Computed values

| formula | symmetry | theory | result |
|---|---|---|---|
| InAl3P4 | P-43m | WC | cell volume 175.2 Å³; number of formula units Z 1; volume per atom 21.90 Å³ |
| trigonal Fe4Sb2O9 | P321 | r2SCAN+U | unit cell volume 210.9 Å³; number of atoms in the cell 15 |
| gallium phosphide | - | PBEsol | volume of the conventional unit cell 160.9 Å³; number of formula units Z 4 |
| rhombohedral CdZnS2 (cadmium zinc sulfide) | R3m | r2SCAN | cell volume V (hexagonal axes) 268.7 Å³; number of atoms in the cell 12; volume per atom 22.39 Å³ |
| MgCo6Ge6 | P6/mmm | SevenNet-l3i5 (machine-learned potential) | cell volume 171.7 Å³; number of formula units Z 1; volume per atom 13.20 Å³ |
| rhombohedral CsKCo2O5 (cesium potassium cobalt oxide) | R-3m | r2SCAN+U | unit-cell volume (hexagonal axes) 463.6 Å³; number of atoms in the cell 27 |
| monoclinic Cd2InAl3O8 (cadmium indium aluminum oxide) | Cm | PBEsol | cell volume V 319.9 Å³; number of formula units Z 2; volume per atom 11.42 Å³ |
| KCrW2O8 | C2/m | PBE+U | cell volume (Z = 2) 430.8 Å³ |